Simulation summary

r²SCAN run on Mg2Rh5B4 (Fmmm) finished: electric field gradient V_zz at Mg = -0.76 ×10²¹ V/m², asymmetry parameter η of the Mg EFG tensor = 0.34, magnitude of the Mg quadrupole coupling constant = 3.64 MHz, highest ν_NQR(Mg) = 1.07 MHz, electric field gradient V_zz at B = 1.00 ×10²¹ V/m², asymmetry parameter η of the B EFG tensor = 0.83
r²SCAN run on InW4Se8 (F-43m) finished: electric field gradient V_zz at In = 1.94 ×10²¹ V/m², asymmetry parameter η of the In EFG tensor = 0.00, magnitude of the In quadrupole coupling constant = 36.2 MHz, highest ν_NQR(In) = 6.04 MHz, electric field gradient V_zz at W = 4.02 ×10²¹ V/m², asymmetry parameter η of the W EFG tensor = 0.71
r²SCAN run on La9In4C (I4/m) finished: electric field gradient V_zz at In = 4.25 ×10²¹ V/m², asymmetry parameter η of the In EFG tensor = 0.48, magnitude of the In quadrupole coupling constant = 79.4 MHz, highest ν_NQR(In) = 13.0 MHz, electric field gradient V_zz at C = 0.64 ×10²¹ V/m², asymmetry parameter η of the C EFG tensor = 0.00
r²SCAN run on Eu2CoAl4Ge2 (I4/mmm) finished: electric field gradient V_zz at Eu = 4.87 ×10²¹ V/m², asymmetry parameter η of the Eu EFG tensor = 0.00, magnitude of the Eu quadrupole coupling constant = 106 MHz, highest ν_NQR(Eu) = 31.9 MHz, electric field gradient V_zz at Co = -0.43 ×10²¹ V/m², asymmetry parameter η of the Co EFG tensor = 0.00
r²SCAN run on HfTiCSe (P-3m1) finished: electric field gradient V_zz at Hf = 3.83 ×10²¹ V/m², asymmetry parameter η of the Hf EFG tensor = 0.00, magnitude of the Hf quadrupole coupling constant = 312 MHz, highest ν_NQR(Hf) = 66.8 MHz, electric field gradient V_zz at Ti = 1.41 ×10²¹ V/m², asymmetry parameter η of the Ti EFG tensor = 0.00
r2SCAN+rVV10 run on NaYTe2 (R-3m) finished: electric field gradient V_zz at Te = -0.28 ×10²¹ V/m², asymmetry parameter η of the Te EFG tensor = 0.00
r²SCAN run on La2YAu2 (P4/mbm) finished: electric field gradient V_zz at La = 4.63 ×10²¹ V/m², magnitude of the La quadrupole coupling constant = 23.1 MHz, highest ν_NQR(La) = 4.90 MHz, electric field gradient V_zz at Y = 3.12 ×10²¹ V/m², asymmetry parameter η of the Y EFG tensor = 0.00
r²SCAN run on ScRh4CuGa2 (P4/mmm) finished: electric field gradient V_zz at Cu = 0.69 ×10²¹ V/m², asymmetry parameter η of the Cu EFG tensor = 0.00, magnitude of the Cu quadrupole coupling constant = 3.67 MHz, highest ν_NQR(Cu) = 1.83 MHz
r²SCAN run on LaMnPdSi2 (I-4m2) finished: electric field gradient V_zz at La = 0.36 ×10²¹ V/m², asymmetry parameter η of the La EFG tensor = 0.00, magnitude of the La quadrupole coupling constant = 1.79 MHz, highest ν_NQR(La) = 0.383 MHz, electric field gradient V_zz at Mn = 0.04 ×10²¹ V/m², asymmetry parameter η of the Mn EFG tensor = 0.00
r²SCAN run on Sc6PdP2S3 (C2/m) finished: electric field gradient V_zz at P = -0.27 ×10²¹ V/m², asymmetry parameter η of the P EFG tensor = 0.95
r²SCAN run on Sr2LaRhO6 (P21/c) finished: electric field gradient V_zz at Sr = -4.60 ×10²¹ V/m², asymmetry parameter η of the Sr EFG tensor = 0.25, magnitude of the Sr quadrupole coupling constant = 33.9 MHz, highest ν_NQR(Sr) = 5.62 MHz, electric field gradient V_zz at La = 3.01 ×10²¹ V/m², asymmetry parameter η of the La EFG tensor = 0.51
r2SCAN+rVV10 run on C6H5AgN2O2S (P212121) finished: electric field gradient V_zz at Ag = 11.2 ×10²¹ V/m², asymmetry parameter η of the Ag EFG tensor = 0.91, electric field gradient V_zz at S = -19.8 ×10²¹ V/m², asymmetry parameter η of the S EFG tensor = 0.92, magnitude of the S quadrupole coupling constant = 33.2 MHz, highest ν_NQR(S) = 18.8 MHz
r2SCAN+rVV10 run on Cs3Cd2Br3Cl4 (Immm) finished: electric field gradient V_zz at Cd = -2.09 ×10²¹ V/m², asymmetry parameter η of the Cd EFG tensor = 0.48
r²SCAN run on Ba7Cu3 (P63mc) finished: electric field gradient V_zz at Cu = 3.18 ×10²¹ V/m², asymmetry parameter η of the Cu EFG tensor = 0.49, magnitude of the Cu quadrupole coupling constant = 16.9 MHz, highest ν_NQR(Cu) = 8.78 MHz
r²SCAN run on YZrPSe (R3m) finished: electric field gradient V_zz at Y = -0.68 ×10²¹ V/m², asymmetry parameter η of the Y EFG tensor = 0.00, electric field gradient V_zz at Zr = -0.18 ×10²¹ V/m², asymmetry parameter η of the Zr EFG tensor = 0.00, magnitude of the Zr quadrupole coupling constant = 0.775 MHz, highest ν_NQR(Zr) = 0.233 MHz
r²SCAN run on LaRh2IrB (P4/mmm) finished: electric field gradient V_zz at B = -0.44 ×10²¹ V/m², asymmetry parameter η of the B EFG tensor = 0.00, magnitude of the B quadrupole coupling constant = 0.432 MHz, highest ν_NQR(B) = 0.216 MHz
r²SCAN run on TlTiO(PO4) (Pnna) finished: electric field gradient V_zz at Tl = -16.4 ×10²¹ V/m², asymmetry parameter η of the Tl EFG tensor = 0.82
r²SCAN run on ScCo4Ge2 (P42/mnm) finished: electric field gradient V_zz at Sc = 1.99 ×10²¹ V/m², asymmetry parameter η of the Sc EFG tensor = 0.45, magnitude of the Sc quadrupole coupling constant = 10.6 MHz, highest ν_NQR(Sc) = 2.22 MHz, electric field gradient V_zz at Co = 1.99 ×10²¹ V/m², asymmetry parameter η of the Co EFG tensor = 0.32
r2SCAN+rVV10 run on La4SbAsS2 (P2/m) finished: electric field gradient V_zz at Sb = 1.72 ×10²¹ V/m², asymmetry parameter η of the Sb EFG tensor = 0.60, magnitude of the Sb quadrupole coupling constant = 22.6 MHz, highest ν_NQR(Sb) = 6.39 MHz, electric field gradient V_zz at As = 1.20 ×10²¹ V/m², asymmetry parameter η of the As EFG tensor = 0.10
r²SCAN run on Nb5Se2S2 (C2/m) finished: electric field gradient V_zz at Se = 5.51 ×10²¹ V/m², asymmetry parameter η of the Se EFG tensor = 0.74, electric field gradient V_zz at S = 1.46 ×10²¹ V/m², asymmetry parameter η of the S EFG tensor = 0.29, magnitude of the S quadrupole coupling constant = 2.45 MHz, highest ν_NQR(S) = 1.24 MHz
r2SCAN+rVV10 run on VSeI (I-4m2) finished: electric field gradient V_zz at V = 3.46 ×10²¹ V/m², asymmetry parameter η of the V EFG tensor = 0.92, magnitude of the V quadrupole coupling constant = 4.35 MHz, highest ν_NQR(V) = 0.848 MHz, electric field gradient V_zz at Se = -6.75 ×10²¹ V/m², asymmetry parameter η of the Se EFG tensor = 0.40
r²SCAN run on CaCuP2O7 (P21/c) finished: electric field gradient V_zz at Ca = -0.94 ×10²¹ V/m², asymmetry parameter η of the Ca EFG tensor = 0.96, magnitude of the Ca quadrupole coupling constant = 0.924 MHz, highest ν_NQR(Ca) = 0.178 MHz, electric field gradient V_zz at Cu = -17.3 ×10²¹ V/m², asymmetry parameter η of the Cu EFG tensor = 0.04
r2SCAN+U run on CaCuO2 (P4/mmm) finished: electric field gradient V_zz at Ca = -1.08 ×10²¹ V/m², asymmetry parameter η of the Ca EFG tensor = 0.00, magnitude of the Ca quadrupole coupling constant = 1.06 MHz, highest ν_NQR(Ca) = 0.227 MHz, electric field gradient V_zz at Cu = -2.64 ×10²¹ V/m², asymmetry parameter η of the Cu EFG tensor = 0.00
r²SCAN run on CaRhSi2 (Pnma) finished: electric field gradient V_zz at Ca = 0.27 ×10²¹ V/m², asymmetry parameter η of the Ca EFG tensor = 0.36, magnitude of the Ca quadrupole coupling constant = 0.264 MHz, highest ν_NQR(Ca) = 0.056 MHz, electric field gradient V_zz at Rh = -4.66 ×10²¹ V/m², asymmetry parameter η of the Rh EFG tensor = 0.67
r2SCAN+rVV10 run on K7O2I3 (Cmmm) finished: electric field gradient V_zz at O = -0.85 ×10²¹ V/m², asymmetry parameter η of the O EFG tensor = 0.10, magnitude of the O quadrupole coupling constant = 0.523 MHz, highest ν_NQR(O) = 0.157 MHz
r2SCAN+rVV10 run on C30H16CuN6O2 (P-1) finished: electric field gradient V_zz at Cu = 3.61 ×10²¹ V/m², asymmetry parameter η of the Cu EFG tensor = 0.04, magnitude of the Cu quadrupole coupling constant = 19.2 MHz, highest ν_NQR(Cu) = 9.61 MHz, electric field gradient V_zz at O = 11.5 ×10²¹ V/m², asymmetry parameter η of the O EFG tensor = 0.36
r2SCAN+rVV10 run on C24H32Lu2O22 (P-1) finished: electric field gradient V_zz at Lu = 4.65 ×10²¹ V/m², asymmetry parameter η of the Lu EFG tensor = 0.84, magnitude of the Lu quadrupole coupling constant = 393 MHz, highest ν_NQR(Lu) = 77.8 MHz
r2SCAN+rVV10 run on C17H14N2O (P-1) finished: electric field gradient V_zz at O = 17.2 ×10²¹ V/m², asymmetry parameter η of the O EFG tensor = 0.70, magnitude of the O quadrupole coupling constant = 10.7 MHz, highest ν_NQR(O) = 2.96 MHz
r²SCAN run on La2YCoIn (P4/mmm) finished: electric field gradient V_zz at La = 24.2 ×10²¹ V/m², asymmetry parameter η of the La EFG tensor = 0.54, magnitude of the La quadrupole coupling constant = 121 MHz, highest ν_NQR(La) = 25.0 MHz, electric field gradient V_zz at Y = -10.2 ×10²¹ V/m², asymmetry parameter η of the Y EFG tensor = 0.00
r²SCAN run on HfTaCo2Ir2Zn2 (P-4m2) finished: electric field gradient V_zz at Ta = 0.22 ×10²¹ V/m², magnitude of the Ta quadrupole coupling constant = 17.2 MHz, highest ν_NQR(Ta) = 3.62 MHz, electric field gradient V_zz at Co = -0.67 ×10²¹ V/m²
r2SCAN+U run on SrCa7Mn5Ti3O24 (Cm) finished: electric field gradient V_zz at Sr = -4.20 ×10²¹ V/m², asymmetry parameter η of the Sr EFG tensor = 0.92, magnitude of the Sr quadrupole coupling constant = 31.0 MHz, highest ν_NQR(Sr) = 4.80 MHz
r²SCAN run on Mn3S4 (Fd-3m) finished: electric field gradient V_zz at S = -0.97 ×10²¹ V/m², asymmetry parameter η of the S EFG tensor = 0.00, magnitude of the S quadrupole coupling constant = 1.64 MHz, highest ν_NQR(S) = 0.818 MHz